DFT results

HSE gives CrCoSi2 (P2_1) a maximum absolute local magnetic moment on Cr (atomic-sphere integration) of 1.77 Bohr magnetons and a maximum absolute local magnetic moment on Co (atomic-sphere integration) of 1.03 Bohr magnetons.
HSE gives KCo2CrCl8 (R-3) a maximum absolute local magnetic moment on Cr (atomic-sphere integration) of 2.74 Bohr magnetons and a maximum absolute local magnetic moment on Co (atomic-sphere integration) of 2.57 Bohr magnetons.
HSE gives Rb2Na2BaF7 (C2/m) a maximum absolute local magnetic moment on F (atomic-sphere integration) of 0.60 Bohr magnetons.
HSE predicts that Ca2B8O15 (P-1) has a maximum absolute local magnetic moment on O (atomic-sphere integration) of 0.55 Bohr magnetons.
HSE gives LiMn2(P2O7)2 (P1) a maximum absolute local magnetic moment on Mn (atomic-sphere integration) of 3.23 Bohr magnetons.
HSE predicts that Cs2NiF5 (P4/mmm) has a maximum absolute local magnetic moment on Ni (atomic-sphere integration) of 0.86 Bohr magnetons.
HSE gives RaPt2O6 (P-31m) a maximum absolute local magnetic moment on Pt (atomic-sphere integration) of 0.31 Bohr magnetons and a maximum absolute local magnetic moment on O (atomic-sphere integration) of 0.18 Bohr magnetons.
HSE gives TlMgMnCl6 (P-3) a maximum absolute local magnetic moment on Mn (atomic-sphere integration) of 4.41 Bohr magnetons.
HSE predicts that Sc2N (P6_3mc) has a maximum absolute local magnetic moment on Sc (atomic-sphere integration) of 0.20 Bohr magnetons.
HSE gives MnF5 (P21) a maximum absolute local magnetic moment on Mn (atomic-sphere integration) of 1.83 Bohr magnetons and a maximum absolute local magnetic moment on F (atomic-sphere integration) of 0.11 Bohr magnetons.
HSE gives RbLiFeBr4 (I-4) a maximum absolute local magnetic moment on Fe (atomic-sphere integration) of 3.57 Bohr magnetons.
HSE gives Na2LiUO4 (I4/mmm) a maximum absolute local magnetic moment on U (atomic-sphere integration) of 0.82 Bohr magnetons.